First-principles data

a-Si0.51H0.49 (1.760 g/cm3) by r2SCAN+rVV10 (remark: a learned potential made the glass) -> phonon heat capacity Cv(100 K) in the harmonic approximation 0.364 J/(g K), phonon heat capacity Cv(150 K) in the harmonic approximation 0.554 J/(g K), phonon heat capacity Cv(200 K) in the harmonic approximation 0.726 J/(g K), phonon heat capacity Cv(250 K) in the harmonic approximation 0.865 J/(g K), phonon heat capacity Cv(300 K) in the harmonic approximation 0.975 J/(g K), phonon heat capacity Cv(400 K) in the harmonic approximation 1.13 J/(g K)